DFT results

We ran r2SCAN on LaRhGa2 (Cmcm, No. 63) and found that its hyperbolic bandwidth is 0.00 eV and its average interband ε₂ between 800 and 2500 nm is 31.
When CaIr2Zn5 (Immm) is calculated with r2SCAN, the hyperbolic bandwidth is 0.00 eV and the average interband ε₂ between 800 and 2500 nm is 27.
We ran r2SCAN on ScGa6Al (P4/mmm, No. 123) and found that its hyperbolic bandwidth is 0.00 eV and its average interband ε₂ between 800 and 2500 nm is 101.
We ran r2SCAN+rVV10 on In2Sn3Bi2 (Pnnm, No. 58) and found that its hyperbolic bandwidth is 0.00 eV and its average interband ε₂ between 800 and 2500 nm is 107.